First-principles data

Cs3K(NO3)2 [P-3m1]
functional: DFT-r2SCAN
total magnetic moment per formula unit: 0.00 μB

AuBe5-type GdCu5
functional: DFT-r2SCAN
remark: the magnetic order is undecided
total spin moment per formula unit: 0.00 μB

Mo2 Pb1 S6 Zr1 [No. 193]
functional: DFT-r2SCAN
magnetic moment: 0.00 μB per formula unit

O5 Pr2 S2 Zr2 [No. 139]
functional: DFT-HSE06
remark: another spin order may be lower
magnetic moment per formula unit: 4.00 μB